DFT results

| crystal | symmetry | method | width of hyperbolic range [eV] | mean interband ε2 from 800 to 2500 nm |
|---|---|---|---|---|
| Ti4ZnSnC2 | P-6m2 | DFT (r2SCAN) | 0.02 | 37 |
| tetragonal Bi8Ni3Ca4 | P-4m2, #115 | r2SCAN+rVV10 | 0.00 | 31 |
| trigonal Y3Se2 | P-3m1, #164 | r2SCAN+rVV10 | 0.00 | 28 |